Computed values

With r2SCAN+U+rVV10, we obtain for InCrF3 (space group P-1) a ΔEf of -2.28 eV/atom.

Calculations on Bi25O38 (space group P1) with r2SCAN meta-GGA yield a magnetic moment per atom of 0.02 μB/atom.

Calculations on SrCaZnSbAs (space group Cmc21) with r2SCAN+rVV10 yield a calculated direct gap Eg^dir of 0.72 eV and a calculated band gap including spin-orbit coupling of 0.61 eV.

Calculations on PdRh2Te2 (space group Ibam) with r2SCAN meta-GGA yield an average Bader volume per Pd atom of 16.4 Å3, an average Bader volume per Rh atom of 17.4 Å3 and an average Bader volume per Te atom of 21.1 Å3.

With r2SCAN meta-GGA, we obtain for TaSb2 (space group C2/m) an elastic stiffness constant C11 of 256 GPa, an elastic stiffness constant C12 of 55.6 GPa, an elastic stiffness constant C13 of 47.0 GPa, an elastic stiffness constant C22 of 169 GPa, an elastic stiffness constant C23 of 71.0 GPa and an elastic stiffness constant C33 of 217 GPa.

Calculations on UMoO5 (space group Pcca) (600 K) with r2SCAN+U yield a size of cubic forces relative to harmonic forces in per cent for classical thermal motion of 20, a four-phonon percentage of the total scattering rate of heat-carrying phonons of 14 and an off-diagonal contribution to lattice thermal conductivity in percent of 17.

With r2SCAN meta-GGA, we obtain for interstitial B in ordered Sc0.25Al0.75N (space group Cm) a relaxation volume of one B interstitial of 12.7 Å3 and a change in total magnetization of the cell upon insertion of one B atom of 1 μB.

With DFT (PBEsol), we obtain for CaZrGeO5 (space group C2/c) ((001) in-plane biaxial strain of +1.6%) a one-third of the trace of the high-frequency dielectric tensor of 3.938 and a directionally averaged long-wavelength refractive index of 1.984.

Calculations on ordered TiGe1.5Si0.5 (space group C2221) (300 K) with r2SCAN meta-GGA yield a size of cubic forces relative to harmonic forces in per cent for classical thermal motion of 15, a four-phonon percentage of the total scattering rate of heat-carrying phonons of 4 and an off-diagonal contribution to lattice thermal conductivity in percent of 2.

With r2SCAN+rVV10 with HSE06 band edges, we obtain for R-3m GeSb2Te4(0001) on P2/c YTaO4(001) a valence band step from YTaO4 to GeSb2Te4 of 3.50 eV.

Calculations on Pd3Ge(010) (space group Pnma) (film thickness 11.6 Å) with vdW-DF-cx yield a calculated E_gap of 0.00 eV.

With PET-OMAD-S (machine-learned potential), we obtain for Sc4PdAg3 (space group P4/mmm) a bulk modulus B of 91 GPa.

With r2SCAN meta-GGA, we obtain for CuTa2O6 (space group P-1) a calculated direct gap Eg^dir of 1.87 eV and a calculated band gap including spin-orbit coupling of 1.66 eV. Experimentally, CuTa2O6 (phase not stated) has a band gap of 2.4 eV (approximate).

With r2SCAN meta-GGA, we obtain for MgRuSn2 (space group Cmcm) a ρ × λ (worst axis) of 38.7 ×10⁻¹⁶ Ω m².

With r2SCAN+rVV10, we obtain for CaPaBr6 (space group C2/m) an energy above the ground-state hull of 21 meV per atom, a cohesive energy of 4.14 eV/atom, a crystal density of 4.49 g cm⁻³ and a formation energy with SOC of -1.891 eV/atom.

With r2SCAN + spin-orbit coupling, we obtain for holes in ordered MoTe0.5SeS0.5 (space group P3m1) (remark: The undoped crystal's own electrons and holes change the coefficient by 10 μV/K or more up to 10²⁰ per cm³ at 300 K, up to 10²⁰ at 600 K and up to 10²¹ at 900 K, and the second set's often at heavier doping and lower temperature too. Those values hang on the overlap, and on giving electrons and holes the same relaxation time. r2SCAN can close a real gap. HSE06 gives these bands no gap) a Seebeck coefficient S at T = 600 K and doping concentration 1e+20 cm⁻³ of 42 μV K⁻¹ and a Seebeck coefficient S at T = 600 K and doping concentration 1e+21 cm⁻³ of 45 μV K⁻¹.